First-principles data

Cd5SeS4 (Cmc2_1)
functional: r2SCAN
magnetic moment: 0.00 μB/atom

Y2H2S (P-3m1)
functional: r2SCAN
interband ε2 (0.5 eV): 7.2
interband ε2 (0.75 eV): 11
interband ε2 (1 eV): 14
interband ε2 (1.25 eV): 15
interband ε2 (1.5 eV): 13
interband ε2 (2 eV): 8.4

AgCdAsO4 (Fdd2)
functional: r2SCAN shifted to the HSE06 gap
refractive index at 589 nm (along a): 1.98
refractive index at 589 nm (along b): 1.99
refractive index at 589 nm (along c): 1.97

Yb4Hf3O12 (P-1)
functional: r2SCAN
magnetic moment: 0.00 μB/atom

TbNiBi (F-43m)
functional: PBEsol
magnetic moment: 2.00 μB/atom

MnCoAl2 (P4/mmm)
functional: r2SCAN
bulk modulus: 129 GPa

PbMoCl6 (C2/c)
functional: HSE06
calculated band gap: 1.54 eV

NbIrS4 (Pmn2_1)
functional: r2SCAN+rVV10
cohesive energy with spin-orbit coupling: 5.20 eV/atom

RaLaCo2O5 (C2/m)
functional: r2SCAN+U
calculated least direct gap: 1.61 eV
calculated band gap with spin-orbit coupling: 1.20 eV

MgZnSe2 (P3m1), +4.5% uniaxial strain along [0001], other dimensions held
functional: HSE06@PBE
calculated smallest direct gap: 2.370 eV

SrCaF4 (P4/mmm), -3% biaxial strain in the (001) plane
functional: HSE06+BSE
binding energy of the lowest direct exciton: 1.349 eV
energy of the lowest bright exciton: 7.860 eV
refractive index at 589 nm with excitons: 1.539

Ru3Al2Si3 (P-1), holes
functional: r2SCAN with spin–orbit coupling
remark: The undoped crystal's own electrons and holes change the coefficient by 10 μV/K or more up to 10¹⁸ per cm³ at 300 K, up to 10¹⁹ at 600 K and up to 10²⁰ at 900 K, and the second set's often at heavier doping and lower temperature too. Those values hang on the gap, and on giving electrons and holes the same relaxation time. HSE06 gives these bands a gap of 0.60 eV
Seebeck coefficient at 900 K (doping 1e+18 per cm³): 161 μV/K
Seebeck coefficient at 900 K (doping 1e+19 per cm³): 172 μV/K
Seebeck coefficient at 900 K (doping 1e+20 per cm³): 183 μV/K
Seebeck coefficient at 900 K (doping 1e+21 per cm³): 84 μV/K

SnPtS2Se2 (Imm2)
functional: PET-OMat-S (machine-learned potential)
lowest optical phonon at the zone centre (negative if imaginary): 61.61 cm⁻¹
mean lattice thermal conductivity at 300 K: 9.862 W/(m K)
mean lattice thermal conductivity at 300 K with a single isotope of each element: 10.09 W/(m K)

(001) FrGaS2 surface (C2/c), 10.9 Å film
functional: HSE06
surface ionization energy: 5.86 eV

magnesium metaphosphate (MgP2O6) (C2/m)
functional: PBEsol
electron effective mass: 0.47 m_e

Fe4Pd15Sn (P4/mmm)
functional: r2SCAN
magnetic moment: 0.00 μB/atom

Li2MgBr4 (Cmmm), Se_{Br}, site 4j at 0 0.26 0.5
functional: r2SCAN with HSE06 band edges
emission width at 300 K (electron capture at charge 0): 0.62 eV

amorphous (ZnO)0.655(MgO)0.195(Ga2O3)0.092(In2O3)0.057
functional: r2SCAN with HSE06's shift
remark: a learned potential made the glass
refractive index at 633 nm: 1.974

CdAg4As2 (R-3m)
functional: r2SCAN
formation energy: 0.08 eV/atom

ZrSn4S2Se8 (Cm)
functional: r2SCAN+D3(BJ)+SOC
electron effective mass: 0.63 m_e

NaMgRhF6 (P-31c)
functional: r2SCAN
formation energy: -2.77 eV/atom

Y2Pd5Si2 (P4/mmm), Zn_{Si}, 1 in 8
functional: N12
remark: doubtful: it includes the strain energy of another functional's geometry
substitution energy: 1.48 eV

CuAs2O6 (C2/c)
functional: r2SCAN
electron density of states mass: 5.9 m_e
effective density of conduction states at 300 K: 3.6e+20 per cm³
distance to the next conduction band of its spin: 1.01 eV
hole mass: 2.4 m_e
hole density of states mass: 3.5 m_e
effective density of valence states at 300 K: 1.6e+20 per cm³

SrLaMnAlO6 (P4/nmm)
functional: r2SCAN+rVV10
largest atomic moment: 2.40 μB
magnetisation: 0.00 T
lead of parallel spins over the best other order: -17 meV per magnetic atom

P6_3/mmc Ru (0001)/Fm-3m Pd (111)
functional: r2SCAN+rVV10
work of separation: 5.01 J/m²
shortest distance across: 2.70 Å
contact potential: -0.260 eV

Na2Lu(CO3)2F (C2/c)
functional: r2SCAN
nearest neighbours (C–O): 1.26 Å
nearest neighbours (Lu–O): 2.20 Å
nearest neighbours (Lu–F): 2.21 Å
nearest neighbours (Na–O): 2.24 Å

HfCrIr6 (P4/mmm)
functional: LDA
elastic constant C13: 253.2 GPa
elastic constant C33: 547.3 GPa
elastic constant C44: 267.8 GPa
largest spin moment on one atom: 0.444 μB
orbital moment of the most magnetic element: 0.009 μB
Poisson's ratio (Hill average): 0.250

PtSi2 (Fm-3m)
functional: OFR2
formation energy: -0.42 eV/atom

MgZnNi4O8 (C2/m)
functional: r2SCAN+U
electron mass (at 3° from the normal to the bc plane): 0.74 m_e
electron mass (along b): 0.98 m_e
electron mass (at 3° from c): 1.0 m_e

C18H18O2 (P-1)
functional: r2SCAN+rVV10
mean Bader charge (C): 0.09 e
mean Bader charge (H): 0.05 e
mean Bader charge (O): -1.20 e

iron arsenic sulfide (FeAsS) (P2_1/c), hole-type charge carriers
functional: r2SCAN with spin–orbit coupling
remark: The undoped crystal's own electrons and holes change the coefficient by 10 μV/K or more up to 10¹⁸ per cm³ at 600 K and up to 10²⁰ at 900 K, and the second set's often at heavier doping and lower temperature too. Those values, of which some even have their sign reversed, hang on the gap, and on giving electrons and holes the same relaxation time. r2SCAN usually makes a gap too narrow
highest power factor over relaxation time (300 K): 26 ×10¹⁰ W/(m K² s)
highest power factor over relaxation time (600 K): 32 ×10¹⁰ W/(m K² s)
highest power factor over relaxation time (900 K): 31 ×10¹⁰ W/(m K² s)

Fe2PaVO8 (I-4m2)
functional: HSE06
calculated least direct gap: 1.93 eV
calculated band gap with spin-orbit coupling: 1.69 eV